scheelite-type KIO₄ / r2SCAN / density of states effective mass for electrons 0.74 m₀ / effective density of states for electrons at room temperature 1.6e+19 per cm³ / energy separation between the two lowest conduction bands 1.25 eV / mh 14 m₀ / hole DOS effective mass 24 m₀ / NV (300 K) 2.9e+21 per cm³
rhombohedral C2 Ni1 O6 Pb1 (space group R-3m, No. 166), under 7.5 GPa pressure / PBEsol+DMFT / largest persistent d-electron local moment in the paramagnet 1.845 Bohr magnetons / largest equal-time local magnetic moment of any d shell 1.886 Bohr magnetons